Calculated properties

We ran DFT-r2SCAN on EuNiGe [P21/c] and found that its conventional cell volume is 243.2 Å³, its number of atoms in the cell is 12 and its volume per atom is 20.27 Å³.

We ran PBE+D3(BJ) on SnNbS4 [C2/m] and found that its conventional cell volume is 251.6 Å³ and its number of atoms in the cell is 12.

We ran DFT-PBEsol on AlGa2BAs4 [R3m] and found that its cell volume (hexagonal axes) is 489.5 Å³ and its number of formula units Z is 3.

When GaInSr [P3m1] is calculated with DFT-PBEsol, the unit cell volume is 82.13 Å³ and the number of formula units Z is 1.

We ran AM05 on MnLaMg2Ba [P4/mmm] and found that its cell volume V is 145.1 Å³, its number of formula units Z is 1 and its volume per atom is 29.02 Å³.

We ran r2SCAN-L on Ag3P (silver phosphide) [Pmmn] and found that its cell volume V (8 atoms) is 138.9 Å³.

We ran DFT-PBEsol on Li12Bi4SO11 [Amm2] and found that its conventional cell volume (56 atoms) is 697.5 Å³.

When rock-salt RbBr [Fm-3m] is calculated with rVV10, the cell volume V is 323.0 Å³ and the number of formula units Z is 4.

When Cu2LuDyO4 [P2/m] is calculated with optB86b-vdW, the cell volume is 119.9 Å³ and the number of atoms in the cell is 8.

When Cd3CoO4 [Pmmm] is calculated with DFT-PBEsol, the unit cell volume is 96.39 Å³ and the number of formula units Z is 1.

We ran DFT-r2SCAN on AlTa2Hf4C5 [P63/mmc] and found that its unit cell volume (Z = 2) is 315.6 Å³.

We ran vdW-DF3-opt1 on BaZnO2 (barium zincate) [Cmcm] and found that its conventional cell volume (16 atoms) is 246.0 Å³.

When CaPt2P2 [I4/mmm] is calculated with DFT-r2SCAN, the unit-cell volume is 169.2 Å³ and the number of formula units Z is 2.

We ran DFT-PBEsol on SnInMn [I4mm] and found that its unit-cell volume is 122.6 Å³ and its number of formula units Z is 2.

When Nd2Tb4O10 [P-1] is calculated with DFT-r2SCAN, the unit cell volume (16 atoms) is 227.5 Å³ and the volume per atom is 14.22 Å³.

We ran PET-OMAD-S (machine-learned potential) on NaCl-type mercury telluride and found that its volume of the conventional unit cell is 216.0 Å³ and its number of atoms in the cell is 8.

We ran DFT-PBEsol on AlGa2PSb2 [I-4m2] and found that its unit cell volume is 308.7 Å³ and its number of atoms in the cell is 12.

We ran PBE+D3(BJ) on GaSbTe3 [R3m] and found that its cell volume V (hexagonal axes, Z = 3) is 428.8 Å³.

We ran PET-OMat-S (machine-learned potential) on AgCo3 [P63/mmc] and found that its cell volume V (Z = 2) is 101.8 Å³.

We ran r2SCAN+rVV10 on HgPrTlTe3 [Pnma] and found that its cell volume V is 809.8 Å³ and its number of formula units Z is 4.

We ran BLYP on Al3RhRu3Ta [Amm2] and found that its conventional cell volume (Z = 2) is 235.7 Å³.

When RhLuLiSb [F-43m] is calculated with SevenNet-0 (machine-learned potential), the cell volume V is 285.3 Å³ and the number of formula units Z is 4.

We ran DFT-PBEsol on Bi3Al2Ga [P3m1] and found that its unit cell volume is 191.5 Å³, its number of formula units Z is 1 and its volume per atom is 31.92 Å³.

We ran MACE-MPA-0 (machine-learned potential) on BiIn2CuPd [P3m1] and found that its unit cell volume (Z = 1) is 110.2 Å³.